Calculations on CrOF (P2_1/c) with r2SCAN+U shifted to the HSE06 gap yield a static index of refraction (electronic only) of 1.95, a high-frequency relative permittivity of 3.81, an optical constant n at 589 nm of 2.00, a Δn(λ → ∞) of 0.039, a birefringence at 589 nm of 0.039 and an Abbe's number of 28.
Calculations on C17H18O4 (Cc) with r2SCAN+rVV10 shifted to the HSE06 gap yield a static index of refraction (electronic only) of 1.78, a high-frequency relative permittivity of 3.18, an optical constant n at 589 nm of 1.86, a Δn(λ → ∞) of 0.234, a birefringence at 589 nm of 0.297 and an Abbe's number of 12.